ZnO-SnO2-Ga2O3 glass (molar ratio 59.5:32.4:8.1) by r2SCAN+rVV10 (remark: a learned potential made the glass) -> vibrational entropy at 300 K 2.59 k_B per atom, vibrational zero-point energy 63.6 meV atom⁻¹
Sr3Pt2Si2 (Immm) by r2SCAN meta-GGA -> ΔE_hull 115 meV atom⁻¹, E_coh 4.56 eV/atom, total density of states (TDOS) at EF 0.65 per eV per atom, Sommerfeld parameter γ from the bare DOS at EF 10.64 mJ/(mol K²), calculated density 6.52 g cm⁻³, formation energy per atom including spin-orbit coupling -0.822 eV/atom
orthorhombic gadolinium disilicate (Gd2Si2O7) (#62) by r2SCAN meta-GGA -> phonon entropy at 50 K 14 J/(mol K), phonon entropy at 100 K 53 J/(mol K), phonon entropy at 200 K 133 J/(mol K), phonon entropy at 298 K 201 J/(mol K), phonon entropy at 600 K 354 J/(mol K), phonon entropy at 1000 K 484 J/(mol K)
hexagonal RuNb3Hf2 (#194) by r2SCAN meta-GGA -> ΔE_hull 59 meV atom⁻¹, E_coh 6.62 eV/atom, total density of states (TDOS) at EF 0.54 per eV per atom, Sommerfeld parameter γ from the bare DOS at EF 7.62 mJ/(mol K²), calculated density 10.78 g cm⁻³, formation energy per atom including spin-orbit coupling -0.231 eV/atom